Task: estimate the HSE result for cubic CuBr(110) deposited on tetragonal CuInS2(110) (remark: this method missed its lab check).
Answer: valence band lineup (CuBr measured from CuInS2) -0.51 eV

Q: What does r²SCAN+rVV10 with HSE06 band edges give for hexagonal Al5C3N(0001) deposited on cuprite Cu2O(111)?
A: The valence band lineup (Al5C3N measured from Cu2O) is -0.262 eV and the conduction band lineup (Al5C3N measured from Cu2O) is 0.0864 eV.

Task: estimate the r²SCAN+rVV10 with HSE06 band edges result for P21/m HfSe3(001) on Cmcm BaPdS2(110).
Answer: valence band lineup (HfSe3 measured from BaPdS2) -0.293 eV and conduction band lineup (HfSe3 measured from BaPdS2) -0.669 eV

Task: estimate the r²SCAN+rVV10 with HSE06 band edges result for cubic Ca3SnO(110) deposited on zinc-blende BeTe(110).
Answer: valence band lineup (Ca3SnO measured from BeTe) 1.47 eV and conduction band lineup (Ca3SnO measured from BeTe) -0.676 eV

Task: estimate the r²SCAN+rVV10 with HSE06 band edges result for orthorhombic RuGa2(010) deposited on hexagonal CdSe(10-10).
Answer: valence band lineup (RuGa2 measured from CdSe) 1.47 eV and conduction band lineup (RuGa2 measured from CdSe) 0.603 eV

Task: estimate the r²SCAN+rVV10 with HSE06 band edges result for Fd-3m Si(110) on Pnma GdGaO3(001) (remark: 4f levels left out).
Answer: valence band lineup (Si measured from GdGaO3) 2.65 eV and conduction band lineup (Si measured from GdGaO3) -2.06 eV

Q: What does r²SCAN+rVV10 with HSE06 band edges give for rhombohedral CaCO3(10-14) deposited on trigonal GaPO4(0001)?
A: The valence band lineup (CaCO3 measured from GaPO4) is 2.01 eV and the conduction band lineup (CaCO3 measured from GaPO4) is 2.43 eV.

Q: What does r²SCAN+rVV10 with HSE06 band edges give for trigonal BaMg2P2(0001) deposited on rhombohedral SmSI(0001) (remark: 4f levels left out)?
A: The valence band lineup (BaMg2P2 measured from SmSI) is 2.36 eV and the conduction band lineup (BaMg2P2 measured from SmSI) is 0.939 eV.

Task: estimate the r²SCAN+rVV10 with HSE06 band edges result for cubic GaSb(110) deposited on anti-Ruddlesden-Popper Ca4P2O(001).
Answer: valence band lineup (GaSb measured from Ca4P2O) 1.57 eV and conduction band lineup (GaSb measured from Ca4P2O) 0.147 eV

Task: estimate the r²SCAN+rVV10 with HSE06 band edges result for c-BN(110) deposited on cubic C(111), fit 3.
Answer: valence band lineup (BN measured from C) -1.48 eV and conduction band lineup (BN measured from C) -0.993 eV

Task: estimate the r²SCAN+rVV10 with HSE06 band edges result for tetragonal AgAlSe2(103) deposited on tetragonal AgGaSe2(103), fit 4 (remark: not checked against measurements).
Answer: valence band lineup (AgAlSe2 measured from AgGaSe2) -0.30 eV and conduction band lineup (AgAlSe2 measured from AgGaSe2) 0.62 eV

Q: What does r²SCAN+rVV10 with HSE06 band edges give for rock-salt HoN(100) deposited on hexagonal WSe2(0001) (remark: 4f levels left out)?
A: The valence band lineup (HoN measured from WSe2) is 0.860 eV and the conduction band lineup (HoN measured from WSe2) is 0.274 eV.